First-principles data

Cu12Sb4S13 [I-43m] was studied in DFT-r2SCAN, where its net magnetization equals 0.1 μ_B/atom.

hexagonal NaCs2Sb [P63/mmc, no. 194] was studied in r2SCAN+rVV10 shifted to the HSE06 gap, where its computed excess of the optical onset over the energy gap equals 0.30 eV, its photon energy at which the direct absorption coefficient reaches 10 μm⁻¹ equals 1.85 eV, its absorption coefficient at 589 nm from direct transitions equals 27 per μm and its ideal solar cell efficiency η (thickness L = 0.5 μm, direct absorption) equals 23.9 %.

orthorhombic PdRb2F3I [Amm2, no. 38] was studied in MGGAC, where its electron effective mass m* equals 1.22 m0.

monoclinic In2Ni4La2Ca [C2/m, no. 12] was studied in DFT-r2SCAN, where its interband ε2 at 0.5 eV equals 74, its interband ε2 at 0.75 eV equals 48, its interband ε2 at 1 eV equals 35, its interband ε2 at 1.25 eV equals 23, its interband ε2 at 1.5 eV equals 19 and its interband ε2 at 2 eV equals 18.